Simulation summary

At the HSE06+D3(BJ) level, C$_4$Te$_6$ (#14) (remark: doubtful: it relaxed to a cell whose proportions differ from the given one's by over 8%) shows a computed band gap of 0.56 eV. At the DFT (r2SCAN) level, Zr$_3$PtAl$_3$Si$_2$ (zirconium platinum aluminum silicide) (#189) shows an electrons per atom (filled shells, Si 3p) of 3.0 and a band centre from the Fermi level (filled shells, Si 3p) of -3.66 eV. At the G0W0@r2SCAN level, Ba$_3$P (barium phosphide) (#162) (start: r²SCAN) shows a lifetime of electrons at 2 eV by G0W0 of 1.5 fs, an inelastic mean free path of electrons at 2 eV by G0W0 of 0.4 nm, a lifetime of holes at 2 eV by G0W0 of 4.6 fs, an inelastic mean free path of holes at 2 eV by G0W0 of 0.3 nm and an inelastic mean free path of electrons at 5 eV by G0W0 of 0.2 nm. According to r2SCAN+rVV10, Sr3P4 (Fdd2) (at 600 K) has a lattice thermal conductivity (a) of 1.4 W/(m K), a lattice thermal conductivity (b) of 1.2 W/(m K) and a lattice thermal conductivity (c) of 1.5 W/(m K).